Calculated properties

| formula | symmetry | theory | photon energy at which the direct absorption coefficient reaches 1 μm⁻¹ [eV] | calculated onset energy in excess of the band gap E_g [eV] | photon energy at which the direct absorption coefficient reaches 10 μm⁻¹ [eV] | linear absorption coefficient (direct transitions, 589 nm) [per μm] | ideal solar cell efficiency η (thickness L = 0.5 μm, direct absorption) [%] |
|---|---|---|---|---|---|---|---|
| triclinic C25H32N2O7 | P1 | r²SCAN+rVV10 shifted to the HSE06 gap | 5.14 | 0.00 | 5.31 | 0.00 | 0.0 |
| monoclinic ScTa(PO4)2(SO4) | Cc | r²SCAN shifted to the HSE06 gap | 5.21 | 0.28 | 5.36 | 0.00 | 0.0 |